DFT results

formula, symmetry, system, functional, (+/2+) defect level above the top of the valence band [eV], (+/2+) defect level below the bottom of the conduction band [eV], (0/+) defect level above the top of the valence band [eV], (0/+) defect level below the bottom of the conduction band [eV], (-/0) defect level above the top of the valence band [eV], (-/0) defect level below the bottom of the conduction band [eV]
Lu₂ZrO₅, Cmcm, "v_O, 8f (0, 0.05, 0.62)", HSE06 hybrid DFT, 3.19, 2.61, 4.14, 1.66, 5.38, 0.42